HSE06 run on M-yttrium niobate, Nb-site W (W_Nb) finished: transition level above valence band (+1/0) = 3.83 eV, transition level below conduction band (+1/0) = 1.41 eV, transition level above valence band (0/-1) = 4.64 eV, transition level below conduction band (0/-1) = 0.60 eV
r²SCAN + SOC run on monoclinic Ag₂CdSiTeS₃ (Cm, no. 8) (remark: The undoped crystal's own electrons and holes change the coefficient by 10 μV/K or more up to 10¹⁸ per cm³ at 900 K, and the second set's often at heavier doping and lower temperature too. Those values hang on the gap, and on giving electrons and holes the same relaxation time. r2SCAN usually makes a gap too narrow. HSE06 gives these bands a gap of 1.49 eV) finished: undoped conductivity over relaxation time (best conducting, 600 K) = 0.00064 ×10¹⁸ per Ω m s, undoped conductivity over relaxation time (best conducting, 900 K) = 0.025 ×10¹⁸ per Ω m s, undoped conductivity over relaxation time (second, 600 K) = 0.00050 ×10¹⁸ per Ω m s, undoped conductivity over relaxation time (second, 900 K) = 0.020 ×10¹⁸ per Ω m s, undoped conductivity over relaxation time (third, 600 K) = 0.00044 ×10¹⁸ per Ω m s, undoped conductivity over relaxation time (third, 900 K) = 0.017 ×10¹⁸ per Ω m s
r2SCAN run on Y2SiO4(CO3) (P-1), at 300 K finished: lattice thermal conductivity = 4.7 W/(m K), isotopically pure lattice thermal conductivity = 4.7 W/(m K), lattice thermal conductivity in 100 nm grains = 3.4 W/(m K), lattice thermal diffusivity = 2.0 mm²/s, isochoric heat capacity = 2.38 MJ/(m³ K), heat capacity weighted anharmonic linewidth percent of frequency = 1.5
r2SCAN run on orthorhombic YMg₂ (Pnma, no. 62) finished: resistivity times mean free path along worst axis = 22.5 ×10⁻¹⁶ Ω m²